Calculated properties

Compound & Space group & Functional & Result \\
\hline
tetragonal Hf5BN4 & #87 & r²SCAN & bulk elastic modulus 255 GPa \\
NbRh4Pt4 & I4/mmm & r²SCAN & electronic DOS at the Fermi energy 0.79 per eV per atom \\
tetragonal Y5Au4Al & #123 & r²SCAN & unscreened intraband plasma energy 4.22 eV; lowest principal unscreened plasma frequency 3.34 eV; position of the lowest plasmon resonance 12.22 eV; plasmonic quality factor −ε1/ε2 at 633 nm 0.31; solar absorptivity of the opaque material 41 %; light transmittance τv of a 10 nm layer 38 % \\
triclinic C23H14O3 & #2 & r2SCAN+rVV10 & 2p orbital population per C atom (occupied states) 2.7; centroid of the occupied C 2p PDOS (E_VBM = 0) -4.66 eV; 1s orbital population per H atom (occupied states) 0.7; centroid of the occupied H 1s PDOS (E_VBM = 0) -5.52 eV; 2p orbital population per O atom (occupied states) 4.6; centroid of the occupied O 2p PDOS (E_VBM = 0) -3.44 eV \\